Within r2SCAN, Rb2RuF6 in P-3m1 is found to have an E_form of -2.60 eV/atom.
KRb2Cu3P2 in R-3m was studied in r2SCAN, where its E_form equals -0.37 eV/atom.
Ca6SnPbNF in F-43m was studied in HSE06, where its E_form equals -1.30 eV/atom.
TaZn2 in Fd-3m was studied in PBEsol, where its E_form equals -0.12 eV/atom.